Calculated properties

Crystal; Symmetry; Case; Theory; Result
In3AlSb4; Pmm2; -; evGW@r2SCAN; calculated smallest direct gap 0.814 eV
PtI2Br; C2/c; +2% biaxial strain in the (001) plane, other dimensions held; DFT-HSE06; calculated smallest direct gap 1.106 eV
CSe2; R-3c; -; DFT-PBEsol; calculated smallest direct gap 2.225 eV
Zr2PtS6; P-31m; -1% biaxial strain in the (0001) plane; HSE06+D3; "calculated smallest direct gap 2.226 eV; median energy of the optical transitions 4.876 eV; energy relative to the unstrained cell 1.882 meV/atom; mean in-plane stress, positive in tension -1.296 GPa"
Cd2Zn3S5; Cm; (010) surface, 5.8 Å film; DFT-HSE06; calculated smallest direct gap 3.132 eV
In2CS; P-4m2; -; DFT-HSE06; "calculated smallest direct gap 1.169 eV; hole mass (harmonic mean over directions) 0.243 m_e"
AlIn2Se3; P1; +1.2% uniaxial strain along [010]; HSE06+D3; "calculated smallest direct gap 1.725 eV; energy relative to the unstrained cell 0.844 meV/atom; uniaxial stress, positive in tension 0.791 GPa"
B3As2Sb; I-4m2; at 10 GPa; PBE0; calculated smallest direct gap 2.243 eV